Calculated properties

Formula, Symmetry, Functional, Result
Ba2NiI, P21/m, GGA-PBEsol, cell volume 289.2 Å³; number of formula units Z 2
cubic CaMoO₃, -, GGA-PBE, unit cell volume 61.94 Å³; number of atoms in the cell 5